Simulation summary

Q: What does HSE06 give for InGaAl2B2P6 [P1] (remark: doubtful: it includes the strain energy of another functional's geometry)?
A: The energy relative to the composition-weighted average of InAlBP3 and GaAlBP3 in their Cm forms is 7.558 meV atom⁻¹.